Simulation summary

1. Pd$_4$Cu$_4$Al intermetallic (I4/mmm, No. 139): DFT-r2SCAN total magnetic moment 0.00 μB per formula unit
2. InSeI (Pnma): HSE06+D3 net magnetic moment per formula unit 0.00 μB
3. ThCu2P2 (P-3m1): DFT-r2SCAN magnetic moment per formula unit 0.00 μB
4. PtMn3O7 (P21/m): DFT-r2SCAN (remark: another spin order may be lower) magnetic moment per formula unit 9.32 μB
5. PbNb$_8$O$_{14}$ (lead niobium oxide) (Pbam, No. 55): DFT-r2SCAN net magnetic moment 0.00 μB per formula unit
6. KCuHfTeSe$_2$ (Cmcm, No. 63): r2SCAN+rVV10 net moment per formula unit 0.00 μB
7. LuSCl (Pbcn, No. 60): r2SCAN+rVV10 magnetic moment 0.00 μB/formula unit
8. Hf$_3$N$_4$ (hafnium nitride) (Pnma, No. 62): DFT-r2SCAN net magnetic moment per formula unit 0.00 μB
9. ZrSi2N4 (R-3m): DFT-r2SCAN total magnetic moment 0.00 μB/formula unit
10. SrGa$_2$As$_2$ (strontium gallium arsenide) (P6$_3$/mmc, No. 194): DFT-r2SCAN net magnetic moment per formula unit 0.00 μB
11. Ag$_3$Al intermetallic (Pm$\bar{3}$m, No. 221): DFT-r2SCAN magnetic moment per formula unit 0.00 μB
12. Er$_2$Mo$_2$O$_7$ (erbium molybdenum oxide) (P1, No. 1): r2SCAN+U (remark: 4f moments left out) magnetic moment per formula unit 0.00 μB
13. RbLaGeS$_4$ (P2$_1$, No. 4): r2SCAN+rVV10 magnetic moment per formula unit 0.00 μB
14. Cs$_2$GeAs$_2$ (Ibam, No. 72): vdW-DF-cx magnetic moment 0.00 μB/formula unit
15. SnOS (P$\bar{1}$, No. 2): r2SCAN+rVV10 net moment per formula unit 0.00 μB
16. PrCoC$_2$ (praseodymium cobalt carbide) (Cc, No. 9): DFT-r2SCAN (remark: 4f moments left out; the magnetic order is undecided) net magnetic moment per formula unit 0.00 μB
17. BiNbO$_4$ (bismuth niobium oxide) (P3$_1$21, No. 152): DFT-r2SCAN magnetic moment 0.00 μB/formula unit
18. Ba6Pt2As (C2/m): r2SCAN+rVV10 net moment 0.41 μB per formula unit
19. tetragonal Sr$_2$NiWO$_6$: BLYP (remark: other calculations of this phase find no net moment) net moment 2.0 μB/formula unit
20. NaInTe$_2$ (sodium indium telluride) (I$\bar{4}$2d, No. 122): DFT-r2SCAN net magnetic moment 0.00 μB/formula unit
21. Sr$_9$Pb$_3$Ir$_8$O$_{36}$ (strontium lead iridium oxide) (R3, No. 146): DFT-r2SCAN magnetic moment 0.00 μB per formula unit
22. Fe$_5$MnNi$_6$ intermetallic (Immm, No. 71): TM (remark: another spin order may be lower) magnetic moment 19.42 μB/formula unit
23. Gd$_3$Co$_2$Zn intermetallic (P4/mmm, No. 123): HISS (remark: another spin order may be lower) net magnetic moment 24.19 μB/formula unit
24. BaPoO3 (Pnma): DFT-r2SCAN magnetic moment per formula unit 0.00 μB
25. Li$_3$Ru intermetallic (P6$_3$/mmc, No. 194): DFT-r2SCAN (remark: another spin order may be lower) magnetic moment per formula unit 1.05 μB
26. UNi$_2$P$_2$ (uranium nickel phosphide) (I4/mmm, No. 139): DFT-HSE06 (remark: other calculations of this phase find no net moment) net magnetic moment 2.49 μB per formula unit
27. Ba$_2$UMg$_2$As$_4$ (barium uranium magnesium arsenide) (C2/m, No. 12): r2SCAN+rVV10 magnetic moment 0.00 μB per formula unit
28. ThCCl (C2/m, No. 12): r2SCAN+rVV10 magnetic moment per formula unit 0.00 μB
29. LuInN$_2$ (lutetium indium nitride) (R$\bar{3}$m, No. 166): HSEsol total magnetic moment 0.00 μB/formula unit
30. LaFeO3 (P4/mbm): DFT-r2SCAN (remark: another spin order may be lower) net moment 4.69 μB per formula unit
31. ilmenite-type TiSnO3 (R-3): MS2 magnetic moment 0.00 μB per formula unit
32. Rb$_3$AsCl$_7$ (P4/mbm, No. 127): r2SCAN+rVV10 magnetic moment 0.00 μB/formula unit